DFT results

compound & space group & case & theory & result \\
\hline
cubic AuSbS & #198 & - & DFT (r2SCAN) & orbital-resolved DOS at EF for Au 5d (eV⁻¹ per Au atom) 0.28; orbital-resolved DOS at EF for Sb 5s (eV⁻¹ per Sb atom) 0.039; orbital-resolved DOS at EF for Sb 5p (eV⁻¹ per Sb atom) 1.07; orbital-resolved DOS at EF for S 3p (eV⁻¹ per S atom) 0.25 \\
wurtzite GaP & - & for T = 300 K & DFT (r2SCAN) & median free path of the heat carriers 1100 nm; median velocity of the phonons responsible for heat conduction 3.2 km s⁻¹; median heat-carrier lifetime 320 ps \\